PBEsol run on monoclinic Ga3InP3Sb [Pm] finished: lowest zone-centre optic mode frequency (negative when imaginary) = 42.47 cm-1
PBEsol run on cubic Ga2CuPd [Fm-3m] finished: lowest zone-centre optic mode frequency (negative when imaginary) = 105.3 cm-1
PBEsol run on tetragonal Mn3Nb2Ti [P4/mmm] finished: lowest zone-centre optic mode frequency (negative when imaginary) = 98.74 cm-1
r2SCAN run on tetragonal Al2CO (aluminum monoxycarbide) [P-4m2], under biaxial strain of -2% in the (001) plane finished: lowest zone-centre optic mode frequency (negative when imaginary) = 302.4 cm-1, orientation-averaged phonon thermal conductivity at 300 K = 59.07 W/mK, in-plane (⊥ c) lattice thermal conductivity at 300 K = 65.92 W/mK, κ_L,c(300 K) = 45.38 W/mK, average κ_L at 300 K (isotopically pure) = 59.22 W/mK